Computed values

tetragonal VPd (P4/nmm, #129) by DFT-PBEsol (remark: doubtful) -> Fermi velocity averaged over the Fermi surface 2.354 10⁵ m/s, Drude plasma frequency for light polarized along c 3.342 eV
rhombohedral Ti2CS (R3m, #160), using the Hf2CS cell parameters by SCAN -> Fermi velocity averaged over the Fermi surface 2.740 10⁵ m/s
tetragonal Nb2TiNi (P4mm, #99) by DFT-r2SCAN (remark: doubtful) -> Fermi velocity averaged over the Fermi surface 2.219 10⁵ m/s
tetragonal Mo2RhCo (P4/mmm, #123) by DFT (LDA) -> Fermi velocity averaged over the Fermi surface 5.154 10⁵ m/s, polycrystalline shear modulus in the Voigt-Reuss-Hill approximation 152.2 GPa, E_VRH 393.3 GPa, c11 599.5 GPa, c12 129.2 GPa, c13 220.5 GPa
tetragonal CdCuZn2 (P4/mmm, #123) by DFT-HSE06 (remark: doubtful) -> Fermi velocity averaged over the Fermi surface 14.38 10⁵ m/s
NaLaYAg (P4mm) by DFT (LDA) (remark: doubtful) -> Fermi velocity averaged over the Fermi surface 2.716 10⁵ m/s
cubic Si3Sn (Pm-3m, #221) by rev-vdW-DF2 -> Fermi velocity averaged over the Fermi surface 9.857 10⁵ m/s
cubic In3Ga (Pm-3m, #221) by DFT-PBEsol (remark: doubtful) -> Fermi velocity averaged over the Fermi surface 11.20 10⁵ m/s
rhombohedral Sr2PtAg (R3m, #160) by rMS-RPBEl (remark: doubtful) -> Fermi velocity averaged over the Fermi surface 4.650 10⁵ m/s
LaRu (Pm-3m) by WC (remark: doubtful) -> Fermi velocity averaged over the Fermi surface 5.786 10⁵ m/s
orthorhombic FeCoPtNi (Pmmm, #47), under biaxial strain of +1% in the (001) plane by DFT-r2SCAN (remark: doubtful) -> Fermi velocity averaged over the Fermi surface 4.648 10⁵ m/s
ZrTlAl2 (P4/mmm) by DFT-r2SCAN (remark: doubtful) -> Fermi velocity averaged over the Fermi surface 6.168 10⁵ m/s
orthorhombic TiRuNiZn (Pmmm, #47), using the ScRuNiZn cell parameters by DFT-r2SCAN -> Fermi velocity averaged over the Fermi surface 3.346 10⁵ m/s, maximum spin magnetic moment on a single atom 0.000 μ_B, orientationally averaged unscreened plasma frequency 2.448 eV, direction-averaged ρλ 35.18 10⁻¹⁶ Ω m²
L12 trititanium aluminide by HISS (remark: doubtful) -> Fermi velocity averaged over the Fermi surface 3.507 10⁵ m/s
tetragonal Au3Pd (I4/mmm, #139), using the Au3Cu cell parameters by DFT-r2SCAN (remark: doubtful) -> Fermi velocity averaged over the Fermi surface 10.08 10⁵ m/s
tetragonal PdCu2Ag (P4/mmm, #123) by DFT-HSE06 (remark: doubtful) -> Fermi velocity averaged over the Fermi surface 12.16 10⁵ m/s